Computed values

Crystal  Space group  Theory  Remark  Result
Nb2FeMn  Fm-3m  DFT-HSE06  doubtful  unit cell volume 261.8 Å³; number of atoms in the cell 16; volume per atom 16.36 Å³
Mn4Ti3Ge5O20  P-1  r2SCAN+U  -  unit cell volume 381.8 Å³; number of formula units Z 1
YGa3Al2N6  P-4m2  DFT-PBEsol  -  unit cell volume (12 atoms) 143.8 Å³
VNi8  I4/mmm  DFT-r2SCAN  -  unit cell volume (18 atoms) 191.5 Å³; volume per atom 10.64 Å³
ordered Fe3Al0.5In1.5Si3  P1  DFT-r2SCAN  -  unit cell volume 213.5 Å³; number of atoms in the cell 16
Rh  P63/mmc  DFT-r2SCAN  -  unit cell volume 54.96 Å³; number of atoms in the cell 4; volume per atom 13.74 Å³
macedonite (PbTiO3)  -  SCAN  -  unit cell volume 65.30 Å³; number of atoms in the cell 5
PdAu  C2/m  DFT-HSE06  -  unit cell volume (8 atoms) 129.7 Å³
Mo3N2  R-3m  DFT-r2SCAN  -  unit cell volume (hexagonal axes) 168.0 Å³; number of formula units Z 3
MoAl2  P6_222  DFT-r2SCAN  -  unit cell volume 136.6 Å³; number of formula units Z 3; volume per atom 15.18 Å³
TiAl2  Cmmm  DFT-PBEsol  -  unit cell volume 186.9 Å³; number of atoms in the cell 12
HfPtNi2  P4/mmm  SevenNet-0 (machine-learned potential)  -  unit cell volume 56.97 Å³; number of atoms in the cell 4; volume per atom 14.24 Å³